DFT results

Crystal	Symmetry	Case	Theory	Remark	Result
Sr2AlGeP	P21/m, #11	P-site vacancy (V_P), at the chemical potential limit most favorable to the defect	r2SCAN+rVV10 with HSE06 band edges	further charges may be stable	defect formation energy E^f for a mid-gap Fermi level 0.40 eV
MgZr2O5	Cmcm	-	HSE06	-	calculated smallest direct band-gap energy Eg,dir 6.16 eV